Within DFT-HSE06, vanadium incorporated on the Al site in glassy Al0.4O0.6 (remark: this method missed its lab check; a learned potential made the glass; often inside a band) is found to have a standard deviation over sites of the vertical charge transition level above the VBM, charge +1 to +2 of 0.23 eV and a standard deviation over sites of the vertical charge transition level above the VBM, charge 0 to -1 of 0.23 eV.